Calculated properties

Compound & Space group & Theory & Result \\
\hline
ilmenite-type lithium niobate & - & PET-OMat-S (machine-learned potential) & unit cell volume (hexagonal axes, Z = 6) 348.6 Å³ \\
PbAg2S2 & I41/amd & PBEsol & volume of the conventional unit cell (Z = 4) 451.5 Å³; volume per atom 22.57 Å³ \\
PtAu5 & P-62m & BEEF-vdW & volume of the conventional unit cell (6 atoms) 108.9 Å³ \\
AgAlTe2 (silver aluminum telluride) & P-4m2 & r2SCAN & unit cell volume 122.8 Å³; number of atoms in the cell 4 \\
Rb2ThI5Br & I4mm & r²SCAN+rVV10 & conventional cell volume (Z = 2) 807.8 Å³ \\
rock-salt yttrium nitride & - & PW91 & unit cell volume (Z = 4) 117.8 Å³; volume per atom 14.73 Å³ \\
K6Na6BiSb3 & Cm & PET-OMat-S (machine-learned potential) & unit cell volume (32 atoms) 1188 Å³ \\
TlGa(SO4)2 & P321 & r2SCAN & unit cell volume 174.5 Å³; number of formula units Z 1; volume per atom 14.54 Å³ \\
Bi2SSe2 & Cm & rVV10 & cell volume (Z = 2) 289.1 Å³ \\
HgHfS2 & P2/m & vdW-DF3-opt2 & unit-cell volume (8 atoms) 198.8 Å³ \\
La2AgPt5Al4 & Cmmm & r2SCAN & unit-cell volume 443.4 Å³; number of atoms in the cell 24 \\
NaLiSeO4 & I-4 & HSE06 & volume of the conventional unit cell (Z = 2) 210.6 Å³; volume per atom 15.04 Å³ \\